crystal  symmetry  theory  result
MnTiN2  Pna2_1  r2SCAN  unit cell volume 195.5 Å³; number of formula units Z 4
high-pressure delta-vanadium pentoxide  -  r2SCANh  unit cell volume (Z = 4) 283.1 Å³
CaLaCo4As4  P4/mmm  SevenNet-0 (machine-learned potential)  unit cell volume (10 atoms) 170.2 Å³; volume per atom 17.02 Å³
CdZn3Se2STe  Cm  HSE06  unit cell volume 402.1 Å³; number of atoms in the cell 16